Formula, Space group, Method, Result
tetragonal SrO2, "I4/mmm, #139", LAK, unit-cell volume (Z = 2) 85.68 Å³; volume per atom 14.28 Å³
hexagonal SnAgCu2, "P-6m2, #187", vdW-DF-cx, unit-cell volume (Z = 1) 70.10 Å³; volume per atom 17.53 Å³
Co4Fe2InGe, P4/nmm, PBE, unit-cell volume 201.5 Å³; number of formula units Z 2
rhombohedral Bi2SSe2, "R-3m, #166", PBE+D3(BJ), unit-cell volume (hexagonal axes) 406.6 Å³; number of atoms in the cell 15